We ran DFT (r2SCAN) on Ca3PtCu3 in C2/m and found that its partial DOS of Ca 3d states at EF per eV and Ca atom is 0.28, its partial DOS of Pt 5d states at EF per eV and Pt atom is 0.16 and its partial DOS of Cu 3d states at EF per eV and Cu atom is 0.058.

When Ba3In2O5Se in P4/mmm is calculated with DFT (r2SCAN), the mean Ba on-site force constant is 88 N/m, the mean In on-site force constant is 285 N/m, the mean O on-site force constant is 139 N/m and the mean Se on-site force constant is 51 N/m.

We ran DFT (r2SCAN) on Au1 Na5 P2 in P6₃/mmc, #194 and found that its hull distance is 0.0 meV atom⁻¹, its E_coh is 2.47 eV atom⁻¹, its density is 3.33 g/cm3 and its ΔHf (incl. SOC) is -0.530 eV atom⁻¹.

We ran DFT (r2SCAN) on Rh1 Sb1 Ta6 in Pm3̄, #200 and found that its partial DOS of Ta 5d states at EF per eV and Ta atom is 1.17, its partial DOS of Rh 4d states at EF per eV and Rh atom is 1.06, its partial DOS of Sb 5s states at EF per eV and Sb atom is 0.021 and its partial DOS of Sb 5p states at EF per eV and Sb atom is 0.18.

We ran r²SCAN+rVV10 on Cr1 Na1 P2 Se6 in C2, #5 and found that its computed monolayer bandgap Eg is 1.35 eV.

We ran hybrid DFT (HSE06) on monoclinic promethia (remark: 4f levels left out) and found that its computed lowest direct bandgap is 5.32 eV.

We ran r²SCAN (on a learned potential's structures, which DFT didn't relax again where its forces were small, with any size correction from that potential's own relaxations) on monoclinic lanthanum dititanate (remark: here with no correction for the supercell's size) and found that its 3D percolation barrier for interstitial H migration is 1.109 eV.

When the orthorhombic CaCl₂(100)/tetragonal CuGaSe₂(101) interface, lattice match 2 is calculated with r²SCAN+rVV10, the ideal work of separation is 0.438 J m⁻², the d_min (film–substrate) is 2.29 Å and the dipole potential step across the interface is 0.977 eV.